Computed values

## MgC₂ (C2/m)
r2SCAN meta-GGA results
cell volume V: 145.4 Å³
number of formula units Z: 4

## Ta2MoCo9 (R3m)
MACE-MPA-0 (machine-learned potential) results
cell volume V (hexagonal axes): 430.7 Å³
number of formula units Z: 3
volume per atom: 11.96 Å³